Calculated properties

formula, space group, theory, remark, magnetic moment [μB per formula unit]
Ru5B2, Cm, r2SCAN meta-GGA, -, 0.00
Sc3ON2, Immm, r2SCAN meta-GGA, -, 0.00
Ho3GaC, Pm-3m, r2SCAN meta-GGA, 4f moments left out, 0.00
bismuth copper selenide BiCuSe2, "Pnma, orthorhombic", r2SCAN meta-GGA, -, 0.00
silver manganese oxide AgMnO2, "P-1, triclinic", PBEsol+SOC, -, 0.00
magnesium scandium aluminum oxide Mg8Sc15AlO32, "R-3m, rhombohedral", PBE0, -, 0.00
Gd2SiO4(CO3), "P-1, triclinic", r2SCAN meta-GGA, -, 0.00
SrPbLa2Ni2Ru2O12, R3, r2SCAN meta-GGA, -, 0.00